Calculated properties

compound  symmetry  theory  remark  E<sub>mix</sub> (ref. ReGaSi and MnGaSi, both P4/nmm) [meV/atom]
MnReGa2Si2  Imma  DFT (LDA)  doubtful: it includes the strain energy of another functional's geometry  27.80